Calculated properties

* rhombohedral calcium nitride bromide (No. 166): PBEsol unit-cell volume (hexagonal axes) 237.3 Å³, number of atoms in the cell 12, volume per atom 19.77 Å³